ZnCu2SiSe4 (Pmn2_1), neutral Cu vacancy defect, Cu-rich by DFT-r2SCAN → unrelaxed E_form 0.25 eV
RbCuO (I4/mmm), neutral Cu vacancy, Cu-rich by DFT-r2SCAN → unrelaxed E_form 1.82 eV, change in total magnetic moment 1 μB
h-RuZrAs, neutral Ru vacancy defect, Ru-rich by DFT-r2SCAN → unrelaxed E_form 1.14 eV, change in total magnetic moment 0.0 μB
delafossite PdCoO2 (R-3m), neutral Pd vacancy defect, Pd-rich by r2SCAN+U → unrelaxed E_form 1.76 eV, change in total magnetic moment 0.0 μB
zincblende CoN, neutral Co vacancy defect, Co-rich by DFT-r2SCAN → unrelaxed E_form 3.24 eV, change in total magnetic moment 0.6 μB
BaSe2O5 (P2_1/c), neutral Ba vacancy defect, Ba-rich by DFT-r2SCAN → unrelaxed E_form 12.04 eV, change in total magnetic moment 2 μB
C15 Fe2Zr (Fd-3m), neutral Fe vacancy defect, Fe-rich by DFT-r2SCAN → unrelaxed E_form 3.04 eV, change in total magnetic moment -3.1 μB
Ir2YSi2 (P4/nmm), neutral Si vacancy defect, site 2b at 0.75 0.25 0.5, Si-rich by DFT-r2SCAN → unrelaxed E_form 2.26 eV, change in total magnetic moment 0.0 μB
C14H28Co3N6O20P4 (P-1), neutral H vacancy, site 2i at 0.25 0.17 0.82, H-rich by r2SCAN+rVV10 → unrelaxed E_form 1.88 eV
Ga9Mn2Sc3 (Immm), neutral Mn vacancy defect, Mn-rich by DFT-r2SCAN → unrelaxed E_form 1.01 eV, change in total magnetic moment 3.7 μB
Hf2CuSi4 (Cmcm), neutral Cu vacancy, Cu-rich by DFT-r2SCAN → unrelaxed E_form 1.50 eV, change in total magnetic moment 0.0 μB
BaY2S4 (Pnma), neutral Y vacancy, site 4c at 0.07 0.25 0.39, Y-rich by r2SCAN+rVV10 → unrelaxed E_form 11.03 eV
Cu2UO10P2 (C2/m), neutral U vacancy defect, U-rich by DFT-r2SCAN → unrelaxed E_form 23.23 eV, change in total magnetic moment 0.0 μB
Ba2GaTaO6 (Fm-3m), neutral Ta vacancy, Ta-rich by DFT-r2SCAN → unrelaxed E_form 19.28 eV, change in total magnetic moment 1 μB
Sb3O2F5 (P2/c), neutral F vacancy defect, site 4g at 0.16 0.23 0.95, F-rich by r2SCAN+rVV10 → unrelaxed E_form 4.84 eV, change in total magnetic moment 1 μB
Sc2Sr2O5 (C2/m), neutral O vacancy defect, site 4i at 0.15 0 0.55, O-rich by DFT-r2SCAN (remark: Another defect let the crystal relax to a form that is 4 meV per atom lower, so the crystal is unstable at 0 K, and these numbers are for the undistorted form) → unrelaxed E_form 6.80 eV, change in total magnetic moment 0.0 μB
Hg3B2O6 (R-3c), neutral O vacancy defect, O-rich by r2SCAN+rVV10 → unrelaxed E_form 4.98 eV, change in total magnetic moment 0.0 μB
Al2GaP3 (Cc), neutral Ga vacancy defect, Ga-rich by DFT-r2SCAN → unrelaxed E_form 4.98 eV, change in total magnetic moment 3 μB
Co2ErSi2 (I4/mmm), neutral Si vacancy defect, Si-rich by DFT-r2SCAN → unrelaxed E_form 4.02 eV, change in net magnetisation with 4f moments omitted 0.0 μB
Ir4Ca3Si4 (I-43m), neutral Ir vacancy defect, Ir-rich by DFT-r2SCAN → unrelaxed E_form 3.04 eV, change in total magnetic moment 0.0 μB
Rh2NdP2 (P4/nmm), neutral P vacancy defect, site 2b at 0.75 0.25 0.5, P-rich by DFT-r2SCAN → unrelaxed E_form 1.51 eV, change in net magnetisation with 4f moments omitted 0.0 μB
ZrNiAl-type RuScSi, neutral Ru vacancy defect, Ru-rich by DFT-r2SCAN → unrelaxed E_form 3.00 eV, change in total magnetic moment 0.0 μB
CuNiZr (Cmcm), neutral Cu vacancy defect, Cu-rich by DFT-r2SCAN → unrelaxed E_form 1.64 eV, change in total magnetic moment 0.0 μB
CoNi3Si4 (P21/m), neutral Co vacancy, Co-rich by DFT-r2SCAN → unrelaxed E_form 2.14 eV, change in total magnetic moment 0.0 μB